First-principles data

Task: estimate the r²SCAN result for trigonal Fe8 In1 Nb3 [P3m1, #156].
Answer: states at the Fermi level per eV per atom of its element (Nb 4d) 1.19, states at the Fermi level per eV per atom of its element (Fe 3d) 0.62, states at the Fermi level per eV per atom of its element (In 5s) 0.018 and states at the Fermi level per eV per atom of its element (In 5p) 0.26

Q: What does r²SCAN give for LaCu4Sb3 [P4/mmm]?
A: The states at the Fermi level per eV per atom of its element (La 5d) is 0.23, the states at the Fermi level per eV per atom of its element (La 4f) is 0.12, the states at the Fermi level per eV per atom of its element (Cu 3d) is 0.058, the states at the Fermi level per eV per atom of its element (Sb 5s) is 0.016 and the states at the Fermi level per eV per atom of its element (Sb 5p) is 0.19.

Q: What does r2SCAN+rVV10 give for monoclinic As1 Ba2 Ga1 Ge1 [P2<sub>1</sub>/m, #11]?
A: The states at the Fermi level per eV per atom of its element (Ba 5d) is 0.028, the states at the Fermi level per eV per atom of its element (Ga 4s) is 0.00, the states at the Fermi level per eV per atom of its element (Ga 4p) is 0.037, the states at the Fermi level per eV per atom of its element (Ge 4s) is 0.00, the states at the Fermi level per eV per atom of its element (Ge 4p) is 0.011 and the states at the Fermi level per eV per atom of its element (As 4s) is 0.00.

Q: What does r²SCAN give for hexagonal C1 Mg1 Nb2 [P6<sub>3</sub>/mmc, #194]?
A: The states at the Fermi level per eV per atom of its element (Nb 4d) is 0.56 and the states at the Fermi level per eV per atom of its element (C 2p) is 0.041.

Q: What does r²SCAN give for tetragonal Al2 Co1 V1 [P4/mmm, #123]?
A: The states at the Fermi level per eV per atom of its element (V 3d) is 0.83, the states at the Fermi level per eV per atom of its element (Co 3d) is 0.42 and the states at the Fermi level per eV per atom of its element (Al 3p) is 0.099.

Task: estimate the r²SCAN result for Mg2FeRuAs2 [C2/m].
Answer: states at the Fermi level per eV per atom of its element (Fe 3d) 0.74, states at the Fermi level per eV per atom of its element (Ru 4d) 0.98, states at the Fermi level per eV per atom of its element (As 4s) 0.031 and states at the Fermi level per eV per atom of its element (As 4p) 0.27

Q: What does r²SCAN give for orthorhombic Au4 Ba2 Ge5 [Fmmm, #69]?
A: The states at the Fermi level per eV per atom of its element (Ba 5d) is 0.56, the states at the Fermi level per eV per atom of its element (Au 5d) is 0.15, the states at the Fermi level per eV per atom of its element (Ge 4s) is 0.069 and the states at the Fermi level per eV per atom of its element (Ge 4p) is 0.60.

Q: What does r²SCAN give for monoclinic Hf1 Ni2 P4 Pd2 Zr2 [Pm, #6]?
A: The states at the Fermi level per eV per atom of its element (Hf 5d) is 0.23, the states at the Fermi level per eV per atom of its element (Zr 4d) is 0.32, the states at the Fermi level per eV per atom of its element (Ni 3d) is 0.22, the states at the Fermi level per eV per atom of its element (Pd 4d) is 0.094 and the states at the Fermi level per eV per atom of its element (P 3p) is 0.081.